DFT results

La<sub>2</sub>OTe<sub>2</sub> (Ibam), calculated at 300 K
functional: r2SCAN+rVV10
v<sub>median</sub> of heat carriers along the axis of smallest κ: 1.3 km/s
median relaxation time of heat-carrying phonons along the lowest-κ direction: 11 ps

Mg<sub>2</sub>LaPt<sub>2</sub> (I4/mmm)
functional: rVV10
volume per atom: 22 Å^3/atom

LiCaOCl (P6<sub>3</sub>mc)
functional: r²SCAN
number of electrons in occupied 2p states per O atom: 5.5
centre of gravity of the occupied O 2p states with respect to the top of the valence band: -0.36 eV
number of electrons in occupied 3p states per Cl atom: 5.8
centre of gravity of the occupied Cl 3p states with respect to the top of the valence band: -2.94 eV

Mg<sub>2</sub>ZnS<sub>3</sub> (Cc)
functional: r²SCAN
mean energy of the longitudinal polar phonons: 49 meV